Calculated properties

* Pd2Au2Cu intermetallic (C2/m, No. 12), (110) slab, 3.5 Å film: EAM (force field) surface energy 1.67 J/m2
* ScMgZr2C (P4/mmm): r²SCAN permittivity at 633 nm (ε1) 7.2, permittivity at 633 nm (ε2) 15